First-principles data

Ti11Sb5 (C2), neutral N interstitial, 32-atom cell
functional: PBEsol
mean density of states in a window of roughly ±0.4 eV centred on E_F: 0.952 states/eV per atom

Ag2Al2GeS6 (C2/m)
functional: r2SCAN
m_e*: 0.75 m0

CsSr(N3)3 (C2/c)
functional: r2SCAN
single-crystal elastic constant C46: -3.9 GPa

NiAs-type FeSb (11-22) (P6_3/mmc)
functional: r2SCAN
WF: 4.54 eV

BaSr2(AsO4)2 (R-3m), hole carriers
functional: r2SCAN+SOC
remark: The holes are so heavy that they may hop rather than move in bands, which the calculation assumes
S (900 K, doping 1e+18 cm⁻³): 892 μV/K
S (900 K, doping 1e+19 cm⁻³): 694 μV/K
S (900 K, doping 1e+20 cm⁻³): 496 μV/K
S (900 K, doping 1e+21 cm⁻³): 298 μV/K

CuZnF4 (0 1 0) (C2/c), terminated by 4 F, with Zn beneath
functional: r2SCAN
surface energy per unit area: 0.35 J m⁻²

Sn8Bi (I4/mmm)
functional: r2SCAN
Sn 5s projected DOS at the Fermi level (states/eV per Sn atom): 0.076
Sn 5p projected DOS at the Fermi level (states/eV per Sn atom): 0.39
Bi 6s projected DOS at the Fermi level (states/eV per Bi atom): 0.035
Bi 6p projected DOS at the Fermi level (states/eV per Bi atom): 0.54

CuScHfSe4 (Imma), hole carriers
functional: HSE06+SOC
max. power factor/τ (Seebeck magnitude ≥ 100 μV/K, T = 300 K): 4.7 ×10¹⁰ W/(m K² s)
max. power factor/τ (Seebeck magnitude ≥ 100 μV/K, T = 900 K): 29 ×10¹⁰ W/(m K² s)